DFT results

Q: What does r2SCAN+rVV10 give for C$_{12}$H$_{12}$AgNO$_{3}$S in P2$_{1}$?
A: The electron density of states mass is 3.5 m_e, the effective density of conduction states at 300 K is 1.6e+20 per cm³, the distance to the next conduction band is 0.33 eV, the hole mass is 16 m_e, the hole density of states mass is 8.9 m_e and the effective density of valence states at 300 K is 6.7e+20 per cm³.

Task: estimate the DFT-r2SCAN result for rhombohedral scandium trifluoride in R-3c.
Answer: electron density of states mass 8.1 m_e, effective density of conduction states at 300 K 5.8e+20 per cm³, distance to the next conduction band 0.00 eV, hole mass 4.9 m_e, hole density of states mass 17 m_e and effective density of valence states at 300 K 1.7e+21 per cm³

Task: estimate the DFT-r2SCAN result for NdBO3 in Pnma.
Answer: electron density of states mass 3.5 m_e, effective density of conduction states at 300 K 1.6e+20 per cm³, distance to the next conduction band 0.04 eV, hole mass 1.3 m_e, hole density of states mass 3.5 m_e and effective density of valence states at 300 K 1.6e+20 per cm³

Task: estimate the r2SCAN+rVV10 result for Fr2RbAmCl6 in Fm-3m.
Answer: electron density of states mass 5.7 m_e, effective density of conduction states at 300 K 3.4e+20 per cm³, distance to the next conduction band of its spin 2.77 eV, distance to the conduction bottom of the other spin 2.55 eV, hole mass 34 m_e and hole density of states mass 13 m_e

Task: estimate the r2SCAN+rVV10 result for K$_{3}$SbTe$_{4}$ in I-43m.
Answer: electron density of states mass 0.42 m_e, effective density of conduction states at 300 K 6.7e+18 per cm³, distance to the next conduction band 2.30 eV, hole mass 1.2 m_e, hole density of states mass 2.4 m_e and effective density of valence states at 300 K 9.3e+19 per cm³

Task: estimate the r2SCAN+rVV10 result for AuInSe$_{2}$ in P4$_{2}$/m.
Answer: electron density of states mass 0.66 m_e, effective density of conduction states at 300 K 1.4e+19 per cm³, distance to the next conduction band 0.29 eV, hole mass 0.87 m_e, hole density of states mass 1.6 m_e and effective density of valence states at 300 K 5.1e+19 per cm³

Q: What does r2SCAN+U give for RbCr2F7 in P2/m?
A: The electron density of states mass is 4.8 m_e, the effective density of conduction states at 300 K is 2.7e+20 per cm³, the distance to the next conduction band of its spin is 0.13 eV, the hole mass is 49 m_e, the hole density of states mass is 34 m_e and the effective density of valence states at 300 K is 4.9e+21 per cm³.

Q: What does r2SCAN+rVV10 give for C12H16Br2N4NiO4 in P21/c?
A: The electron density of states mass is 5.4 m_e, the effective density of conduction states at 300 K is 3.1e+20 per cm³, the distance to the next conduction band of its spin is 0.00 eV, the distance to the conduction bottom of the other spin is 0.01 eV, the hole density of states mass is 15 m_e and the effective density of valence states at 300 K is 1.5e+21 per cm³.

Q: What does r2SCAN+rVV10 give for ordered Mg$_{0.5}$Hg$_{0.5}$Te in I-42d?
A: The electron density of states mass is 0.13 m_e, the effective density of conduction states at 300 K is 1.2e+18 per cm³, the distance to the next conduction band is 1.08 eV, the hole mass is 0.71 m_e, the hole density of states mass is 1.6 m_e and the effective density of valence states at 300 K is 5.1e+19 per cm³.

Q: What does r2SCAN+rVV10 give for SrLaAgTe$_{3}$ in Cmcm?
A: The electron density of states mass is 0.95 m_e, the effective density of conduction states at 300 K is 2.3e+19 per cm³, the distance to the next conduction band is 0.11 eV, the hole mass is 0.75 m_e, the hole density of states mass is 0.83 m_e and the effective density of valence states at 300 K is 1.9e+19 per cm³.

Task: estimate the DFT-r2SCAN result for Ca4CrN4 in P-1.
Answer: electron density of states mass 1.2 m_e, effective density of conduction states at 300 K 3.4e+19 per cm³, distance to the next conduction band of its spin 0.08 eV, hole mass 5.7 m_e, hole density of states mass 7.1 m_e and effective density of valence states at 300 K 4.7e+20 per cm³

Q: What does DFT-r2SCAN give for Cd3Al2Si3O12 in Ia-3d?
A: The electron density of states mass is 0.37 m_e, the effective density of conduction states at 300 K is 5.6e+18 per cm³, the distance to the next conduction band is 2.02 eV, the hole mass is 12 m_e, the hole density of states mass is 17 m_e and the effective density of valence states at 300 K is 1.8e+21 per cm³.

Task: estimate the DFT-r2SCAN result for TbHoSi$_{2}$O$_{7}$ in C2.
Answer: electron density of states mass 0.52 m_e, effective density of conduction states at 300 K 9.5e+18 per cm³, distance to the next conduction band 1.04 eV, hole mass 3.1 m_e, hole density of states mass 4.1 m_e and effective density of valence states at 300 K 2.1e+20 per cm³

Q: What does DFT-r2SCAN give for Li$_{2}$MnHfS$_{4}$ in P2/m?
A: The electron density of states mass is 1.1 m_e, the effective density of conduction states at 300 K is 2.8e+19 per cm³, the distance to the next conduction band of its spin is 0.58 eV, the hole mass is 0.97 m_e, the hole density of states mass is 1.8 m_e and the effective density of valence states at 300 K is 6.3e+19 per cm³.

Task: estimate the DFT-r2SCAN result for Li$_{3}$CaP$_{2}$ in Immm.
Answer: electron density of states mass 1.8 m_e, effective density of conduction states at 300 K 5.9e+19 per cm³, distance to the next conduction band 1.45 eV, hole mass 0.62 m_e, hole density of states mass 1.5 m_e and effective density of valence states at 300 K 4.7e+19 per cm³

Task: estimate the DFT-r2SCAN result for Ba2La2Ge4O13 in C2/c.
Answer: electron density of states mass 0.46 m_e, effective density of conduction states at 300 K 7.8e+18 per cm³, distance to the next conduction band 0.41 eV, hole mass 12 m_e, hole density of states mass 12 m_e and effective density of valence states at 300 K 1e+21 per cm³

Task: estimate the r2SCAN+rVV10 result for SrLaAuTe$_{2}$S in Cmcm.
Answer: electron density of states mass 0.51 m_e, effective density of conduction states at 300 K 9.2e+18 per cm³, distance to the next conduction band 0.10 eV, hole mass 0.69 m_e, hole density of states mass 1.1 m_e and effective density of valence states at 300 K 3e+19 per cm³

Q: What does r2SCAN+rVV10 give for C$_{8}$H$_{16}$N$_{2}$O$_{4}$ in P2$_{1}$?
A: The electron density of states mass is 3.7 m_e, the effective density of conduction states at 300 K is 1.8e+20 per cm³, the distance to the next conduction band is 0.05 eV, the hole mass is 8.5 m_e, the hole density of states mass is 14 m_e and the effective density of valence states at 300 K is 1.3e+21 per cm³.

Q: What does DFT-r2SCAN give for CaAl9ZrO15(BO3) in P63/m?
A: The electron density of states mass is 1.1 m_e, the effective density of conduction states at 300 K is 3e+19 per cm³, the distance to the next conduction band is 0.45 eV, the hole mass is 8.4 m_e, the hole density of states mass is 16 m_e and the effective density of valence states at 300 K is 1.6e+21 per cm³.

Task: estimate the r2SCAN+rVV10 result for CeGdH2Br4 in P-6m2.
Answer: electron density of states mass 14 m_e, effective density of conduction states at 300 K 1.3e+21 per cm³, distance to the next conduction band of its spin 0.09 eV, distance to the conduction bottom of the other spin 0.81 eV, hole mass 23 m_e and hole density of states mass 10 m_e

Task: estimate the DFT-r2SCAN result for RbLiV2O6 in C2/c.
Answer: electron density of states mass 5.5 m_e, effective density of conduction states at 300 K 3.2e+20 per cm³, distance to the next conduction band 0.01 eV, hole mass 9.4 m_e, hole density of states mass 11 m_e and effective density of valence states at 300 K 9e+20 per cm³

Task: estimate the DFT-r2SCAN result for Ra$_{3}$ZnNb$_{2}$O$_{9}$ in P-3m1.
Answer: electron density of states mass 1.4 m_e, effective density of conduction states at 300 K 3.9e+19 per cm³, distance to the next conduction band 0.13 eV, hole mass 2.0 m_e, hole density of states mass 5.0 m_e and effective density of valence states at 300 K 2.8e+20 per cm³

Task: estimate the r2SCAN+rVV10 result for C2H6O2 in P212121.
Answer: electron density of states mass 1.5 m_e, effective density of conduction states at 300 K 4.8e+19 per cm³, distance to the next conduction band 0.64 eV, hole mass 8.5 m_e, hole density of states mass 12 m_e and effective density of valence states at 300 K 1e+21 per cm³

Q: What does r2SCAN+U+rVV10 give for Na$_{2}$MnBr$_{6}$ in P2$_{1}$/c?
A: The electron density of states mass is 1.8 m_e, the effective density of conduction states at 300 K is 6.1e+19 per cm³, the distance to the next conduction band of its spin is 0.00 eV, the distance to the conduction bottom of the other spin is 2.35 eV, the hole mass is 2.7 m_e and the hole density of states mass is 2.6 m_e.